Computed values

Crystal, Space group, System, Method, 50% thermal conductivity accumulation frequency [1/cm], 90% thermal conductivity accumulation frequency [1/cm]
ordered Sn₀.₅Ge₀.₅Se, "Pmc2₁, No. 26", T = 600 K, r²SCAN+rVV10, 39, 97
Ca1 O4 Rh2, "Fd-3m, No. 227", T = 300 K, r²SCAN, 74, 202
Cu1 F6 Ga1 Ni1, "P-31c, No. 163", T = 300 K, r²SCAN+U, 55, 240
CuTaO3F, P-1, at 600 K, r²SCAN, 57, 285
Ba3Co3(TeO6)(PO4)2, P321, at 300 K, r²SCAN+U, 39, 210
tetragonal SmVO₄, "I4₁/amd, No. 141", T = 300 K, r²SCAN, 62, 162
Cu1 S3 Sr1 Y1, "Pnma, No. 62", T = 600 K, r²SCAN, 53, 142
B1 Ba3 O12 P3, "Ibca, No. 73", T = 300 K, r²SCAN, 47, 404
Al1 Co1 O3, "R-3, No. 148", T = 600 K, r²SCAN+U, 147, 346
B2 PdCu, "Pm-3m, No. 221", T = 300 K, r²SCAN, 79, 179
Si, "C2/m, No. 12", T = 300 K, r²SCAN, 86, 194
CaMg2VF8, Cmmm, at 300 K, r²SCAN+U, 107, 267